## orthorhombic Cr3C (space group Cmcm, orthorhombic)
DFT (r2SCAN) results
chromium 3d occupation number per atom: 5.1
occupied Cr 3d band center relative to the Fermi level: -2.51 eV
carbon 2p occupation number per atom: 3.4
occupied C 2p band center relative to the Fermi level: -5.19 eV

## hexagonal CaMn2Ga9 (space group P6/mmm, hexagonal)
DFT (r2SCAN) results
Néel temperature: 533 K

## zinc-blende GaSb (space group F-43m), interstitial Ni, in the growth that favours it most
r2SCAN+rVV10 with HSE06 band edges results
remark: further charges may be stable
formation energy at the VBM for charge state +3: 2.71 eV
formation energy at the VBM for charge state +2: 2.50 eV
formation energy at the VBM for charge state +1: 1.95 eV
formation energy at the VBM for charge state 0: 1.88 eV

## trigonal MgCd2HgS4 (space group P3m1, trigonal), on the lattice of MgCd2HgSe4
DFT (PBEsol) results
VRH shear modulus G: 19.13 GPa
modulus of elasticity (Hill average): 47.51 GPa
elastic tensor component C11: 58.36 GPa
elastic tensor component C12: 20.09 GPa
elastic tensor component C13: 14.20 GPa

## tetragonal ScNiBN (space group P4/nmm, tetragonal)
DFT (r2SCAN) results
particle elongation (Gibbs–Wulff construction): 1
flatness of the minimum-surface-energy crystal shape: 1.1
weighted surface energy γ̄ (Wulff shape): 1.68 J m⁻²
energy of formation of a 5 nm nanocrystal: -1.079 eV atom⁻¹
degree of sphericity of the equilibrium crystal habit: 0.89

## monoclinic Ca2Ni3O8 (space group C2/m, monoclinic), temperature: 600, bands: hse06, carriers: holes, doping: 19
perturbation theory (r2SCAN+U) results
high-frequency dielectric constant used as input to AMSET: 6.8

## monoclinic lithium chromium diphosphate (LiCrP2O7) (space group P2_1, monoclinic)
r2SCAN+U and HSE06 results
remark: signs depend on the cell's orientation
piezoelectric coefficient d14: 1.7 pC/N
piezoelectric coefficient d16: 1.7 pC/N
piezoelectric coefficient d21: 0.6 pC/N
piezoelectric coefficient d22: 0.9 pC/N
piezoelectric coefficient d23: 2.0 pC/N
piezoelectric coefficient d25: 1.6 pC/N

## NZP-type SrZr4(PO4)6, N_O defect, site 18f at 0.0 0.18 0.09
r2SCAN with HSE06 band edges results
zero-phonon line energy E_ZPL for capture of an electron by the defect with charge 0: 3.71 eV
reorganization energy for electron capture by the q = 0 defect: 1.59 eV
mean phonon energy ħω for electron capture at q = 0: 80 meV
HR factor S, lower limit (e⁻ capture, charge state 0): 20.0
peak emission energy E_em for electron capture at charge 0 (if radiative): 2.12 eV

## Y3CrO6 (space group R-3)
r2SCAN+U results
Curie–Weiss temperature: 0.29 K

## orthorhombic Ag2Nb3AsS6 (space group Amm2, orthorhombic)
DFT (r2SCAN) results
(ρλ)_max (worst transport axis): 58.4 ×10⁻¹⁶ Ω m²

## tetragonal Zr2NbPd9 (space group P4/mmm, tetragonal)
DFT (r2SCAN) results
average Bader volume per Zr atom: 12.4 Å3
average Bader volume per Nb atom: 13.4 Å3
average Bader volume per Pd atom: 16.8 Å3

## tetragonal TaW2Si5 (space group P4/mmm, tetragonal)
DFT (r2SCAN) results
enthalpy of formation: -0.17 eV atom⁻¹